Calculated properties

tetragonal CaIr2Al2 in P4/mbm, no. 127 was studied in r2SCAN, where its ρλ figure of merit along the worst transport axis equals 18.4 ×10⁻¹⁶ Ω m².

rhombohedral YO in R-3m, no. 166 was studied in r2SCAN, where its ρλ figure of merit along the worst transport axis equals 305 ×10⁻¹⁶ Ω m².